## K3Ge(OH)S3·H2O in P-1
r2SCAN+rVV10 results
atomic volume: 18.7 Å³/atom

## AuK3O2 in Ibam
GGA-PBEsol results
static dielectric constant ε0: 9.5

## AlFeV in I4mm
r²SCAN results
G: 90.4 GPa
elastic modulus: 219 GPa
ν: 0.21
D_calc: 5.77 g/cm³
incompressibility K: 125 GPa
Ranganathan–Ostoja-Starzewski anisotropy index: 0.88

## Hg2Rh in P4/mmm, magnesium on the mercury site (MgHg), 1-in-16 replacement
MACE-MPA-0 (machine-learned potential) results
substitutional energy: -0.86 eV

## Cu6Si in P4/mmm
GGA-PBEsol results
bulk elastic modulus: 148 GPa

## NiIr3Si2 in Pmc21
r²SCAN results
number of electrons in occupied 3d states per Ni atom: 8.9
centroid of the occupied Ni 3d PDOS (EF = 0): -1.99 eV
number of electrons in occupied 5d states per Ir atom: 8.1
centroid of the occupied Ir 5d PDOS (EF = 0): -3.72 eV
number of electrons in occupied 3p states per Si atom: 2.8
centroid of the occupied Si 3p PDOS (EF = 0): -5.45 eV

## bismuth indate in P2/m
HSE06 results
remark: doubtful: it includes the strain energy of another functional's geometry
heat of formation: -1.08 eV per atom

## HgIn2SSe3 in P1
r2SCAN+rVV10 shifted to the HSE06 gap results
long-wavelength refractive index: 2.67
optical dielectric constant: 7.15
refractive index at 589 nm: 2.98
optical birefringence (λ → ∞): 0.062
589 nm birefringence: 0.070
E_onset (direct absorption, α = 1/μm): 1.62 eV

## CoNi5 in P2/m, +0.5% biaxial strain parallel to (100)
SevenNet-l3i5 (machine-learned potential) results
atomic volume: 10.8 Å³/atom

## Ba3Ga3N5(10-1) slab in P-1
r²SCAN results
γ_surf: 0.54 J m⁻²

## AsScSr in P4/nmm
r2SCAN+rVV10 results
Sr 4d projected DOS at the Fermi level (states/eV per Sr atom): 0.47
Sc 3d projected DOS at the Fermi level (states/eV per Sc atom): 0.83
As 4s projected DOS at the Fermi level (states/eV per As atom): 0.010
As 4p projected DOS at the Fermi level (states/eV per As atom): 0.091

## lithium metatitanate in Cmmm
WC results
remark: without LO-TO splitting
highest phonon wavenumber at q = 0 (without LO–TO splitting): 651 1/cm

## CaF12Nb2 in C2
r2SCAN+rVV10 results
electron band mass: 27.00 m_0

## Ag2CdO4 in I41/a
r²SCAN results
G: 45.4 GPa
elastic modulus: 121 GPa
ν: 0.34
D_calc: 7.52 g/cm³
incompressibility K: 123 GPa
Ranganathan–Ostoja-Starzewski anisotropy index: 0.39

## HfTi2GeO8 in P2/m
GGA-PBEsol results
bulk elastic modulus: 228 GPa

## Ce2CuKSe4 in Cmcm
r2SCAN+rVV10 results
atomic volume: 27.7 Å³/atom

## distrontium diborate in P21/c, conduction-band electrons
r2SCAN+SOC results
maximum power factor per unit relaxation time (PF/τ) at 300 K: 3.0 ×10¹⁰ W/(m K² s)
maximum power factor per unit relaxation time (PF/τ) at 600 K: 8.3 ×10¹⁰ W/(m K² s)
maximum power factor per unit relaxation time (PF/τ) at 900 K: 15 ×10¹⁰ W/(m K² s)

## CaNPSr2 in P4/mmm
r²SCAN results
modulus of the nitrogen nuclear quadrupole coupling e²Qq/h: 0.208 MHz
highest nuclear quadrupole resonance frequency of nitrogen: 0.156 MHz

## GaV2Zn in P4/mmm
r²SCAN results
ħω_p (intraband, unscreened): 3.94 eV
minimum principal-axis bare plasma energy ħω_p,min: 3.87 eV
lowest plasmon energy ħω_pl: 16.10 eV
solar absorptance αs (opaque): 49 %
luminous transmittance T_lum for a 10 nm thin film: 17 %
hyperbolic bandwidth: 0.00 eV

## Br3Hg3Sb in Pm
r2SCAN+rVV10 results
distance to the convex hull: 78 meV atom⁻¹
cohesive energy per atom: 1.71 eV per atom
D_calc: 6.80 g/cm³
formation energy E_f calculated with spin–orbit coupling (SOC): -0.353 eV per atom

## CuK4O2RbS in P4/mmm
HISS+SOC results
atomic volume: 27.0 Å³/atom

## BaCaFeO5Sr in Imm2, pressure: 8 GPa
GGA-PBEsol results
atomic volume: 12.7 Å³/atom

## Nb3Ta on amorphous HfO2
r2SCAN with HSE06 band edges results
remark: a learned potential made the glass; doubtful
hole barrier height: 4.065 eV

## In2Sc(131) slab in Cmmm
RPBE results
remark: on (131), next to Sc
activation barrier Ea for dissociating gaseous H2 on the surface, calculated with the RPBE functional: 0.22 eV
RPBE activation energy for H2* dissociation: 0.35 eV
RPBE transition-state energy for H2 dissociation: 0.22 eV

## Sm3TaO7 in C2221, at 300 K
r²SCAN results
a-axis κph within one 100 nm crystallite: 1.7 W/(m·K)
κL along b in a single 100 nm grain: 2.0 W/(m·K)
κL along c in a single 100 nm grain: 2.9 W/(m·K)

## C14H10N2O5Zn in P2/c
r2SCAN+rVV10 results
Vzz at the N nucleus: -10.8 ×10²¹ V/m²
EFG asymmetry parameter η at the N site: 0.35
modulus of the nitrogen nuclear quadrupole coupling e²Qq/h: 5.32 MHz
highest nuclear quadrupole resonance frequency of nitrogen: 4.46 MHz
Vzz at the Zn nucleus: -5.46 ×10²¹ V/m²
EFG asymmetry parameter η at the Zn site: 0.51

## HgAu2Se2 in C2/m
r2SCAN+rVV10 shifted to the HSE06 gap results
refractive index at 589 nm at 27° to the c axis: 3.26
index of refraction along b at a wavelength of 589 nm: 3.26
index of refraction at 589 nm along a principal axis tilted 13° from a: 4.24

## film of rock-salt KH(100) on tetragonal CuInS2(110), fit 2
r2SCAN+rVV10 results
ideal work of separation (W_sep): 0.769 J m⁻²
shortest interfacial contact distance: 1.78 Å
interface dipole Δ: -2.59 eV

## ErOs2Si2 in I4/mmm
PBEsol+SOC results
density of states N(E) averaged over approximately EF ± 0.2 eV: 1.704 states/eV per atom
largest local spin magnetic moment μ_spin: 2.431 Bohr magnetons
largest absolute orbital contribution to an atom's magnetic moment: 3.762 Bohr magnetons
lab value: ordered moment = 8.24 μB (for Er)

## CuIn3La3Rh2(10-10) slab in P-62m, 6.5 Å slab
HSE06 results
density of states N(E) averaged over approximately EF ± 0.2 eV: 0.508 states/eV per atom

## Ba3O5Sn in I4/mcm, conduction-band electrons
r2SCAN+SOC results
maximum power factor per unit relaxation time (PF/τ) at 300 K: 2.8 ×10¹⁰ W/(m K² s)
maximum power factor per unit relaxation time (PF/τ) at 600 K: 7.6 ×10¹⁰ W/(m K² s)
maximum power factor per unit relaxation time (PF/τ) at 900 K: 13 ×10¹⁰ W/(m K² s)

## Cu2F8HgNa in I422
r²SCAN results
magnitude of the Cu spin magnetic moment with spin-orbit coupling: 0.40 Bohr magnetons
net spin moment with SOC: 1.00 μB per formula unit